DFT results

formula & symmetry & system & functional & remark & result \\
\hline
UBrCl4 & P-1, no. 2 & - & r²SCAN+rVV10 shifted to the HSE06 gap & - & theoretical excess of the optical onset over the energy gap 0.52 eV; absorption threshold for vertical transitions at α = 10 μm⁻¹ 3.57 eV; direct contribution to the absorption coefficient at 589 nm 0.00 per μm; ideal PCE at 0.5 μm absorber thickness (direct transitions only) 3.3 % \\
La6SbSe5 & C2/m, no. 12 & - & r²SCAN+rVV10 & - & bulk elastic modulus 72 GPa \\
KAc2Cl7 & R-3m, no. 166 & - & r²SCAN+rVV10 & - & formation energy from the elements -2.76 eV per atom \\
C11H14CuN4O7 & P-1, no. 2 & - & DFT-HSE06 & - & magnitude of the largest Cu magnetic moment within atomic spheres 0.72 Bohr magnetons \\
AgMoO2(AsO4) & P212121, no. 19 & (001) face & DFT-r2SCAN & - & surface energy 0.48 J m-2 \\
Na4TcN3 & Cc, no. 9 & - & DFT-r2SCAN & - & formation energy from the elements -0.33 eV per atom \\
Mo2Se3S & P3m1, no. 156 & - & r²SCAN+rVV10 & - & energy separation ΔE to the next valence band 0.37 eV \\
Sr3TiNb4O15 & Pc, no. 7 & - & DFT-r2SCAN & - & average Sr Bader charge 1.66 e; average Ti Bader charge 2.33 e; average Nb Bader charge 2.89 e; average O Bader charge -1.26 e \\
Ca3Y2Sb4 & P212121, no. 19 & - & DFT-r2SCAN & - & formation energy from the elements -1.29 eV per atom \\
Sc2PSbO8 & Cmmm, no. 65 & - & DFT-r2SCAN & - & volume per atom 10.7 Å³ per atom \\
C49-TiSi2 on top of N-terminated diamond(001) & - & - & r²SCAN with HSE06 band edges & this method failed its lab check & Schottky barrier Φn 2.87 eV; Schottky barrier Φp 2.43 eV \\
BaMnSi & P4/nmm & - & r²SCAN+rVV10 & - & Ba 5p electron count per atom (filled states) 6.0; band center ε_5p − EF of occupied Ba states -13.92 eV; Mn 3d electron count per atom (filled states) 5.5; band center ε_3d − EF of occupied Mn states -3.26 eV; Si 3p electron count per atom (filled states) 4.0; band center ε_3p − EF of occupied Si states -2.03 eV \\
LiMn3AlO8 & R-3m, no. 166 & - & DFT-r2SCAN & - & K0 130 GPa; G 88 GPa; Young's modulus E 215 GPa \\
amorphous Hf39Si38Zr23 oxide & - & - & r²SCAN+rVV10 & a learned potential made the glass & mass per unit volume 5.688 g/cc; elastic modulus 105.261 GPa; ⟨CN_cation⟩ 5.355; average bond length d_avg 1.970 angstrom; E_form -3.383 eV per atom \\
BaB2S3O13 & Pnma, no. 62 & at 300 K & DFT-r2SCAN & - & median vg (heat carriers, highest-κ direction) 1.8 km/s \\
scheelite-type LiBiF4 & - & n-type carriers & r²SCAN + SOC & The electrons are so heavy that they may hop rather than move in bands, which the calculation assumes & thermopower S with 1e+18 carriers/cm³ at 900 K -831 uV/K; thermopower S with 1e+19 carriers/cm³ at 900 K -633 uV/K; thermopower S with 1e+20 carriers/cm³ at 900 K -434 uV/K; thermopower S with 1e+21 carriers/cm³ at 900 K -233 uV/K \\